When BaSrSiSe4 (P21/m) is calculated with r²SCAN+rVV10 shifted to the HSE06 gap, the refractive index at 589 nm normal to the bc plane is 2.41, the refractive index nb at 589 nm is 2.43 and the n (E ∥ c, λ = 589 nm) is 2.47.

We ran r²SCAN+rVV10 shifted to the HSE06 gap on ordered Sr₀.₇₅Ca₀.₂₅Br₂ (R-3m, rhombohedral) and found that its RI at 589 nm (polarization ⊥ c) is 1.79 and its n (E ∥ c, λ = 589 nm) is 1.76.

We ran r²SCAN shifted to the HSE06 gap on B5 Ba1 K1 O9 (P2₁/c, monoclinic) and found that its refractive index nb at 589 nm is 1.57, its 589 nm refractive index along an indicatrix axis inclined at 42° to a is 1.59 and its RI at 589 nm (45° from the c axis) is 1.60.

When Ag1 As1 Ba2 (R-3m, rhombohedral) is calculated with r²SCAN+rVV10 shifted to the HSE06 gap, the RI at 589 nm (polarization ⊥ c) is 4.12 and the n (E ∥ c, λ = 589 nm) is 4.19.

We ran r²SCAN shifted to the HSE06 gap on O9 P2 Sr2 Te1 (P-1, triclinic) and found that its 589 nm refractive index along an indicatrix axis inclined at 22° to a is 1.73, its index of refraction at 53° to the b-axis for a wavelength of 589 nm is 1.80 and its RI at 589 nm (36° from the c axis) is 1.82.

We ran r²SCAN+rVV10 shifted to the HSE06 gap on KYb(C₂O₄)₂·4H₂O (C2/c, monoclinic) and found that its 589 nm refractive index along an indicatrix axis inclined at 4° to a is 1.50, its refractive index nb at 589 nm is 1.51 and its index of refraction at 589 nm almost perpendicular to the ab-plane is 1.55.

We ran r²SCAN+rVV10 shifted to the HSE06 gap on C₈H₈BrNO₂ (P2₁, monoclinic) and found that its 589 nm refractive index along an indicatrix axis inclined at 19° to a is 1.60, its refractive index nb at 589 nm is 1.94 and its RI at 589 nm (11° from the c axis) is 2.04.

We ran r²SCAN shifted to the HSE06 gap on CrBON (Pmc21) and found that its n (E ∥ a, λ = 589 nm) is 3.24, its refractive index nb at 589 nm is 2.79 and its n (E ∥ c, λ = 589 nm) is 3.24.

When C₁₂H₁₃N₅O₅ (P2₁, monoclinic) is calculated with r²SCAN+rVV10 shifted to the HSE06 gap, the refractive index nb at 589 nm is 1.64, the RI at 589 nm (23° from the c axis) is 1.90 and the 589 nm refractive index along an indicatrix axis inclined at 51° to a is 2.00.

When Mo3 Se6 Te2 W1 (P-6m2, hexagonal) is calculated with r²SCAN+rVV10 shifted to the HSE06 gap, the RI at 589 nm (polarization ⊥ c) is 4.74 and the n (E ∥ c, λ = 589 nm) is 3.66.

We ran r²SCAN+rVV10 shifted to the HSE06 gap on Bi1 Cs3 Pu2 Te6 (C2/m, monoclinic) and found that its index of refraction at 589 nm almost perpendicular to the ab-plane is 2.52, its refractive index at 589 nm nearly normal to the ac plane is 2.78 and its 589 nm refractive index along an indicatrix axis inclined at 6° to a is 2.80.

We ran r²SCAN+rVV10 shifted to the HSE06 gap on Na2InSbCl6 (R3) and found that its RI at 589 nm (polarization ⊥ c) is 2.08 and its n (E ∥ c, λ = 589 nm) is 2.07.

We ran r²SCAN+rVV10 shifted to the HSE06 gap on Cs3Ge2Br5Cl2 (I4/mmm) and found that its RI at 589 nm (polarization ⊥ c) is 2.95 and its n (E ∥ c, λ = 589 nm) is 2.18.

When Cu1 O7 Ra1 Te2 (Ama2, orthorhombic) is calculated with r²SCAN shifted to the HSE06 gap, the n (E ∥ a, λ = 589 nm) is 2.11, the refractive index nb at 589 nm is 1.91 and the n (E ∥ c, λ = 589 nm) is 2.08.

We ran r²SCAN shifted to the HSE06 gap+SOC on Bi1 Mg2 O6 P1 (Cmcm, orthorhombic) and found that its n (E ∥ a, λ = 589 nm) is 1.89, its refractive index nb at 589 nm is 1.83 and its n (E ∥ c, λ = 589 nm) is 1.93.

We ran r²SCAN+rVV10 shifted to the HSE06 gap on Ca6AsP2I3 (C2/m) and found that its refractive index at 589 nm normal to the ab plane is 2.55, its refractive index nb at 589 nm is 2.60 and its n (E ∥ a, λ = 589 nm) is 2.60.

When CH₄CsN₃ (cesium guanidinate) (Pnma, orthorhombic) is calculated with r²SCAN+rVV10 shifted to the HSE06 gap, the n (E ∥ a, λ = 589 nm) is 1.73, the refractive index nb at 589 nm is 1.87 and the n (E ∥ c, λ = 589 nm) is 1.74.

We ran r²SCAN shifted to the HSE06 gap on BaHfF6 (R-3m) and found that its RI at 589 nm (polarization ⊥ c) is 1.52 and its n (E ∥ c, λ = 589 nm) is 1.55.

When Ca3 F3 Se1 (R-3, rhombohedral) is calculated with r²SCAN shifted to the HSE06 gap, the RI at 589 nm (polarization ⊥ c) is 2.69 and the n (E ∥ c, λ = 589 nm) is 2.23.

When C₁₄H₁₀BrF₃O₄ (P-1, triclinic) is calculated with r²SCAN+rVV10 shifted to the HSE06 gap, the 589 nm refractive index along an indicatrix axis inclined at 55° to a is 1.56, the 589 nm refractive index along an indicatrix axis inclined at 40° to a is 1.78 and the index of refraction at 32° to the b-axis for a wavelength of 589 nm is 2.08.

We ran r²SCAN+U shifted to the HSE06 gap on VO₂ (vanadium dioxide) (P1, triclinic) and found that its RI at 589 nm (36° from the c axis) is 3.19, its 589 nm refractive index along an indicatrix axis inclined at 30° to a is 3.57 and its index of refraction at 25° to the b-axis for a wavelength of 589 nm is 3.63.

When Br6 Mo1 Na2 (R-3, rhombohedral) is calculated with r²SCAN+U+rVV10 shifted to the HSE06 gap, the RI at 589 nm (polarization ⊥ c) is 2.07 and the n (E ∥ c, λ = 589 nm) is 1.92.

We ran r²SCAN+U shifted to the HSE06 gap on As3 Mn3 O12 Sr1 (Imma, orthorhombic) and found that its n (E ∥ a, λ = 589 nm) is 3.01, its refractive index nb at 589 nm is 2.00 and its n (E ∥ c, λ = 589 nm) is 1.89.

When F3 O1 Os1 (Cmcm, orthorhombic) is calculated with r²SCAN+rVV10 shifted to the HSE06 gap, the n (E ∥ a, λ = 589 nm) is 2.02, the refractive index nb at 589 nm is 3.12 and the n (E ∥ c, λ = 589 nm) is 4.58.

We ran r²SCAN+rVV10 shifted to the HSE06 gap on Ag3 Se8 Y3 Zr1 (R-3m, rhombohedral) and found that its RI at 589 nm (polarization ⊥ c) is 3.24 and its n (E ∥ c, λ = 589 nm) is 3.00.

When K1 La1 S4 Ti1 (P2₁/m, monoclinic) is calculated with r²SCAN+rVV10 shifted to the HSE06 gap, the index of refraction at 589 nm almost perpendicular to the ab-plane is 2.36, the refractive index nb at 589 nm is 2.45 and the 589 nm refractive index along an indicatrix axis inclined at 3° to a is 2.54.

When Ba3 O9 Sr1 Ta2 (P6₃/mmc, hexagonal) is calculated with r²SCAN shifted to the HSE06 gap, the RI at 589 nm (polarization ⊥ c) is 1.97 and the n (E ∥ c, λ = 589 nm) is 1.92.

We ran r²SCAN shifted to the HSE06 gap on Ca3EuCl4F4 (P4mm) and found that its RI at 589 nm (polarization ⊥ c) is 1.73 and its n (E ∥ c, λ = 589 nm) is 1.69.

When Gd1 O8 Tl1 W2 (P-3m1, trigonal) is calculated with r²SCAN shifted to the HSE06 gap, the RI at 589 nm (polarization ⊥ c) is 1.85 and the n (E ∥ c, λ = 589 nm) is 1.90.

When As1 In3 O7 (C222₁, orthorhombic) is calculated with r²SCAN shifted to the HSE06 gap, the n (E ∥ a, λ = 589 nm) is 2.05, the refractive index nb at 589 nm is 2.05 and the n (E ∥ c, λ = 589 nm) is 2.07.

We ran r²SCAN+U shifted to the HSE06 gap on Cr1 Na4 O8 Sc3 (R-3m, rhombohedral) and found that its RI at 589 nm (polarization ⊥ c) is 1.92 and its n (E ∥ c, λ = 589 nm) is 1.80.

We ran r²SCAN shifted to the HSE06 gap+SOC on Bi1 Cl8 K1 Pb2 (P2/m, monoclinic) and found that its RI at 589 nm (35° from the c axis) is 2.09, its refractive index nb at 589 nm is 2.12 and its 589 nm refractive index along an indicatrix axis inclined at 35° to a is 2.17.